Simulation summary

We ran r2SCAN on Li2NiCoO4 [P-1, no. 2] and found that its net magnetic moment is 2.0 μB/formula unit.